Calculated properties

crystal; symmetry; theory; paramagnetic Curie–Weiss temperature [K]
CaMnPH; P4/nmm; r²SCAN; -3590